cubic Ag₃SO₄F (#215), (001) in-plane biaxial strain of -3.6%
functional: SevenNet-0 (machine-learned potential)
atomic volume: 14.6 A^3/atom

Ag3Bi3AlS8 (R-3m)
functional: r2SCAN meta-GGA
enthalpy of formation: -0.43 eV atom⁻¹

hexagonal TiAl₅ (#182)
functional: r2SCAN meta-GGA
ε_2 at 3 eV excluding the intraband (Drude) term: 28
ε_2 at 5 eV excluding the intraband (Drude) term: 7.6

tetragonal Cu₅GaAl₂ (#139)
functional: r2SCAN meta-GGA
plasma energy ħω_p: 7.25 eV
rms Fermi velocity ⟨v_F²⟩^(1/2): 10.9 ×10⁵ m/s
ρ_0λ product: 10.7 ×10⁻¹⁶ Ω m²
minimum plasma energy ħω_p: 6.76 eV
ħω_p (max): 7.49 eV
resistivity scaling figure of merit ρλ for the best axis: 10.3 ×10⁻¹⁶ Ω m²

YNi3Zn2 (P6/mmm), on the lattice of YNi3Cu2
functional: r2SCAN meta-GGA
density of states within about 0.2 eV of the Fermi energy: 0.515 states/eV per atom
highest spin magnetic moment among all atomic sites: 0.000 μB

tetragonal Ca₂Ir₃CuSi₄ (#115)
functional: r2SCAN meta-GGA
ρλ figure of merit along the worst transport axis: 26.6 ×10⁻¹⁶ Ω m²

hexagonal Hf₂₄In₇Ga₈B₂₄ (#189)
functional: r2SCAN meta-GGA
magnetization M: 0.00 μB per atom

F4̄3m CdS (110) covered by Pm3̄m PdCu₃ (110)
functional: r2SCAN+rVV10
remark: this method failed a lab check: work of separation
work of separation W_sep: 1.53 J m⁻²